HSE06 run on AuPtY2 in #123 finished: minimum optical phonon frequency ω_min at the Γ point (imaginary modes negative) = 59.61 cm⁻¹
r²SCAN+SOC run on Ru4MnHf5 in #123 finished: m_orb(Mn) for M ∥ a = 0.009 μB
PET-OMat-S (machine-learned potential) run on LiPt5 in #123 finished: volume = 15.1 Å³ per atom
r2SCAN run on VPbRbO5 in #15 finished: hole effective mass at 4 degrees from the direction perpendicular to the bc plane = 3.2 m_e, effective hole mass along a direction tilted 4° from the c axis = 4.4 m_e
r²SCAN+rVV10 run on PtS (110) [P4_2/mmc]/Mg2SiO4 (100) [Pnma] finished: interface separation energy = 1.53 J m-2, shortest interatomic distance across the interface = 2.22 Å, interface dipole barrier = 3.05 eV
r2SCAN run on Na2LiAg3C6 in R32, +2.25% uniaxial strain along [11-20], other dimensions held finished: calculated Eg (direct) = 2.665 eV
r²SCAN+rVV10 with HSE06 band edges run on chalcopyrite SnCdP2, Cd vacancy defect, optimal growth conditions for forming the defect (remark: further charges may be stable) finished: defect formation energy at mid-gap = 2.20 eV
r²SCAN+rVV10 run on Ag2GeO3 (011) [P2_12_12_1]/SnSe (100) [Pnma] finished: interface separation energy = 1.05 J m-2, shortest interatomic distance across the interface = 2.17 Å, interface dipole barrier = 0.28 eV
rVV10 run on TiSn2Se4Te2 in #12, at 6 GPa finished: minimum optical phonon frequency ω_min at the Γ point (imaginary modes negative) = 42.15 cm⁻¹
r2SCAN run on TaBi2AgO6 in #14 finished: average Bader volume of Ag = 19.8 Å³, average Bader volume of Bi = 18.4 Å³, average Bader volume of Ta = 9.1 Å³, average Bader volume of O = 13.6 Å³
PBEsol run on SrRuSe3 in Pnma finished: volume = 21.4 Å³ per atom
r2SCAN run on Ti8FeNi3 in P4/mmm finished: plasma energy ħω_p = 3.81 eV, root mean square (RMS) electron velocity on the Fermi surface = 3.26 ×10⁵ m/s, product of resistivity and mean free path = 11.7 ×10⁻¹⁶ Ω m², min. plasma freq. = 2.58 eV, Drude plasma energy (maximum over directions) = 4.30 eV, product of resistivity and electron mean free path along the most favourable axis = 9.16 ×10⁻¹⁶ Ω m²
HSE06+SOC run on In0.4375Al0.125Ga0.4375P/ZnMgSe (Zn fraction 0.625) heterojunction on a (110) GaAs substrate finished: valence-band offset (first layer minus the second layer) = 0.687 eV, calculated band gap Eg of the first layer = 2.121 eV, calculated band gap Eg of the second layer = 2.685 eV
r²SCAN with HSE06 band edges run on HfGa2/Ge (001) (remark: this method failed its lab check) finished: n-type Schottky barrier = 0.32 eV, p-type Schottky barrier = 0.33 eV
r²SCAN, against HSE06's band edges run on ordered Hg0.25Zn0.75S in #31, Au-on-Hg substitution finished: acceptor charge transition level referenced to the VBM = 0.97 eV, deepest defect level measured from the nearest band edge = 0.97 eV
r2SCAN run on CaSn2O5 in Cmcm finished: electronic dielectric constant = 3.67, phonon contribution to the static permittivity = 5.73, refraction index = 1.92, birefringence Δn = 0.034, R (below Eg) = 0.099, electronic part of the polarisability (αel) = 12.8 Å³ per formula unit